Computed values

[r²SCAN with HSE06 band edges] PoO2 (Fm-3m), Zr on Po's site, in the growth that favours it most (remark: further charges may be stable): defect formation energy ΔHD,q (q = +4, EF = EV) = -2.23 eV, defect formation energy ΔHD,q (q = 0, EF = EV) = 0.57 eV